DFT results

## ordered CdS₀.₂₅Se₀.₇₅ (R3̄m)
HSE06 results
remark: doubtful
theoretical lowest direct bandgap: 0.569 eV

## Al4Se4TeS (Pmm2), +3% biaxial strain in the (100) plane, other dimensions held
M05-2X results
theoretical lowest direct bandgap: 5.502 eV

## Pb₂Ge₄SeTe₅ (C2/m)
HSE06 results
theoretical lowest direct bandgap: 0.584 eV

## CsCu₂BiCl₆ (R3̄), external pressure of 1.5 GPa
HSE06 results
theoretical lowest direct bandgap: 3.678 eV